Simulation summary

* In3AlAs4 in R3m: HSE12s theoretical VBM–CBM gap 0.9 eV
* Sr2Al2TiGeO6(BO3)2 in P-3: HSE06 hybrid DFT theoretical VBM–CBM gap 4.4 eV
* orthorhombic Ba2ZnP2 in Ibam, No. 72: DD-r2SCANH with spin-orbit coupling theoretical VBM–CBM gap 1.4 eV
* orthorhombic GaTeBr in Cmc2_1, No. 36: HSE06+D3 theoretical VBM–CBM gap 2.9 eV
* tetragonal NiAuSn in I4/mmm, No. 139: HSE12s theoretical VBM–CBM gap 0.0 eV
* Y3RhO6 in R-3: HSE06 hybrid DFT theoretical VBM–CBM gap 3.9 eV
* BaSbAsO6 in P-31m: DFT (PBEsol) theoretical VBM–CBM gap 2.7 eV
* cubic CsAgSiTe3 in P2_13, No. 198: HSE06 hybrid DFT theoretical VBM–CBM gap 2.2 eV